DFT results

r²SCAN+rVV10 run on La3AuGeSe7 [No. 173] finished: maximum phonon frequency = 303 cm-1, highest Γ-point LO phonon wavenumber = 303 cm-1, phonon band center = 132 cm-1, Debye temperature from the mean phonon frequency = 252 K, maximum phonon gap = 54 cm-1, zero-point energy correction = 24.5 meV atom⁻¹
r²SCAN+rVV10 run on NbOBr3 [No. 113] finished: maximum phonon frequency = 913 cm-1, highest Γ-point LO phonon wavenumber = 820 cm-1, phonon band center = 195 cm-1, Debye temperature from the mean phonon frequency = 375 K, maximum phonon gap = 274 cm-1, zero-point energy correction = 36.3 meV atom⁻¹
r²SCAN+rVV10 run on ordered Sr0.75Ca0.25Te [No. 65] finished: maximum phonon frequency = 195 cm-1, highest Γ-point LO phonon wavenumber = 195 cm-1, phonon band center = 104 cm-1, Debye temperature from the mean phonon frequency = 200 K, maximum phonon gap = 0 cm-1, zero-point energy correction = 19.4 meV atom⁻¹
DFT (r2SCAN) run on CaCd2As2 [No. 164] finished: maximum phonon frequency = 221 cm-1, highest Γ-point LO phonon wavenumber = 218 cm-1, phonon band center = 126 cm-1, Debye temperature from the mean phonon frequency = 241 K, maximum phonon gap = 21 cm-1, zero-point energy correction = 23.4 meV atom⁻¹